Simulation summary

When Fe3Pt13 [Amm2] is calculated with r2SCAN, the energy above hull is 96 meV/atom, the cohesive energy is 5.64 eV/atom, the states at Fermi level is 0.78 per eV per atom, the unenhanced Sommerfeld coefficient is 29.4 mJ/(mol K²), the density is 18.8 g/cm³ and the formation energy with spin-orbit coupling is -0.132 eV/atom.